First-principles data

Compound & Space group & System & Method & Remark & Result & experiment \\
\hline
K4MnAs2S8 & P2/c, No. 13 & - & HSE06 & - & calculated minimum direct band gap 2.95 eV & - \\
YMg6Ag6 & Immm & - & r2SCAN & - & Ag–Ag nearest-neighbor distance 2.78 Å; distance between the nearest magnesium and silver atoms 2.80 Å; distance between the nearest yttrium and magnesium atoms 3.24 Å & - \\
Mn2Cu3Au4 & C2/m, No. 12 & - & r2SCAN & - & bulk modulus B 141 GPa & - \\
VMn2As & Fm-3m & - & r2SCAN & - & local magnetic moment on V -2.29 Bohr magnetons; local magnetic moment on Mn 3.45 Bohr magnetons & - \\
Cs4PoSe & P4/mmm & - & r²SCAN+rVV10 & - & average volume per atom 55 Å3/atom & - \\
Cs2TeO3 & P321 & - & r²SCAN+rVV10 and r²SCAN & - & electron–LO-phonon coupling constant αe 6.24; average energy of the polar longitudinal-optic modes 24 meV & - \\
CaTcO3 & R-3c, No. 167 & - & r2SCAN & - & calculated band gap Eg 1.4 eV & - \\
GdCu2Zn3 & P6/mmm, No. 191 & - & r2SCAN & - & average volume per atom 16 Å3/atom & - \\
CaLaAgSe3 & P2_1/m, No. 11 & - & r²SCAN+rVV10 & - & average volume per atom 27 Å3/atom & - \\
Zr2FePdBi2 (001) & I-42d, No. 122 & FePd termination above Zr2Bi2 & r2SCAN & - & WF 3.6 eV & - \\
LaIrSn & Pnma & - & r2SCAN & - & DOS at EF 0.53 per eV per atom & - \\
ordered Ba0.5Sr0.5PdZn & P-3m1, No. 164 & - & PBEsol & doubtful & DOS within ~0.2 eV of EF 0.473 states/eV per atom & - \\
L12 Pt3Sn (311) & Pm-3m, No. 221 & 4.8 Å thick film & r2SCAN & - & average nearest-neighbor distance ⟨dNN⟩ 2.645 Å; extent of the slab's atomic coordinates along the surface normal 3.868 Å; smallest interatomic separation 2.604 Å & - \\
NiAs-type AlAs & P63/mmc & - & HSE06 & - & calculated band gap Eg 0.0 eV & AlAs (F-43m): band gap 2.16 eV (298 K) \\
La2NiRh3Si4 & P-4m2, No. 115 & - & r2SCAN & - & average volume per atom 17 Å3/atom & - \\
cubic antiperovskite Sr3PN & - & - & r²SCAN+rVV10 and r²SCAN & - & electron–LO-phonon coupling constant αe 1.46; electron-polaron binding energy Eb 52 meV; electron polaron mass 0.46 m0; hole Fröhlich coupling constant 1.63; polaronic binding energy of a hole 58 meV; polaron-renormalised hole mass 0.66 m0 & - \\